Computed values

orthorhombic Ta$_{4}$Mo$_{3}$Rh (Pmmm) / r2SCAN / reflectance at 450 nm 54 % / reflectance at 550 nm 63 % / reflectance at 633 nm 64 % / reflectance at 650 nm 64 %